{"compound": "In2Ti2O7", "space_group": "C2/m", "system": "at 300 K", "method": "r2SCAN meta-GGA", "cubic forces at classical thermal displacements percent of harmonic": 15, "four phonon percent of heat carrying phonons scattering": 11, "tunnelling percent of conductivity": 6}
{"compound": "Cs2 Li2 O4 Si1", "space_group": "P-1", "system": "at 300 kelvin", "method": "r2SCAN meta-GGA", "cubic forces at classical thermal displacements percent of harmonic": 18, "four phonon percent of heat carrying phonons scattering": 10, "tunnelling percent of conductivity": 20}
{"compound": "Al1 Cr4 Se8", "space_group": "F-43m", "system": "at 600 kelvin", "method": "r2SCAN meta-GGA", "cubic forces at classical thermal displacements percent of harmonic": 26, "four phonon percent of heat carrying phonons scattering": 13, "tunnelling percent of conductivity": 5}
{"compound": "Ba3SrCa2Te6", "space_group": "C2/m", "system": "at 600 K", "method": "r2SCAN+rVV10", "cubic forces at classical thermal displacements percent of harmonic": 28, "four phonon percent of heat carrying phonons scattering": 17, "tunnelling percent of conductivity": 11}
{"compound": "Hf2(CN2)N2", "space_group": "P-3m1", "system": "at 300 K", "method": "r2SCAN meta-GGA", "cubic forces at classical thermal displacements percent of harmonic": 14, "four phonon percent of heat carrying phonons scattering": 24, "tunnelling percent of conductivity": 6}
{"compound": "Cs3Tb2Br9", "space_group": "R-3c", "system": "at 300 K", "method": "r2SCAN+rVV10", "cubic forces at classical thermal displacements percent of harmonic": 24, "four phonon percent of heat carrying phonons scattering": 21, "tunnelling percent of conductivity": 40}
{"compound": "Mg3 Nb2 O8", "space_group": "C2/m", "system": "at 300 kelvin", "method": "r2SCAN meta-GGA", "cubic forces at classical thermal displacements percent of harmonic": 15, "four phonon percent of heat carrying phonons scattering": 3, "tunnelling percent of conductivity": 4}
{"compound": "NaErS2", "space_group": "R-3m", "system": "at 600 K", "method": "r2SCAN meta-GGA", "cubic forces at classical thermal displacements percent of harmonic": 28, "four phonon percent of heat carrying phonons scattering": 16, "tunnelling percent of conductivity": 6}
{"compound": "Hf(SeO3)2", "space_group": "R3", "system": "at 300 K", "method": "r2SCAN+rVV10", "cubic forces at classical thermal displacements percent of harmonic": 15, "four phonon percent of heat carrying phonons scattering": 23, "tunnelling percent of conductivity": 12}
{"compound": "CsMnAs", "space_group": "P4/nmm", "system": "at 300 K", "method": "r2SCAN+rVV10", "cubic forces at classical thermal displacements percent of harmonic": 22, "four phonon percent of heat carrying phonons scattering": 10, "tunnelling percent of conductivity": 1}
{"compound": "Al1 Fe1 O4 Zn1", "space_group": "Imma", "system": "at 300 kelvin", "method": "r2SCAN+U", "cubic forces at classical thermal displacements percent of harmonic": 14, "four phonon percent of heat carrying phonons scattering": 3, "tunnelling percent of conductivity": 2}
{"compound": "γ-In2Se3", "system": "at 600 kelvin", "method": "r2SCAN+rVV10", "cubic forces at classical thermal displacements percent of harmonic": 28, "four phonon percent of heat carrying phonons scattering": 15, "tunnelling percent of conductivity": 27}
{"compound": "Ca4 O6 Pd1", "space_group": "R-3c", "system": "at 300 kelvin", "method": "r2SCAN meta-GGA", "cubic forces at classical thermal displacements percent of harmonic": 15, "four phonon percent of heat carrying phonons scattering": 10, "tunnelling percent of conductivity": 14}
{"compound": "BaSrCuO3", "space_group": "C2/m", "system": "at 300 K", "method": "r2SCAN meta-GGA", "cubic forces at classical thermal displacements percent of harmonic": 18, "four phonon percent of heat carrying phonons scattering": 4, "tunnelling percent of conductivity": 6}
{"compound": "As2 Bi1 S4", "space_group": "P1", "system": "at 300 kelvin", "method": "r2SCAN+rVV10", "cubic forces at classical thermal displacements percent of harmonic": 18, "four phonon percent of heat carrying phonons scattering": 12, "tunnelling percent of conductivity": 25}
{"compound": "Mg1 Sn4 Te5", "space_group": "R-3m", "system": "at 300 kelvin", "method": "r2SCAN+rVV10", "remark": "These force constants put the top of the spectrum at 202 cm⁻¹, where frozen waves give 222, so the fit is doubtful", "cubic forces at classical thermal displacements percent of harmonic": 26, "four phonon percent of heat carrying phonons scattering": 18, "tunnelling percent of conductivity": 35}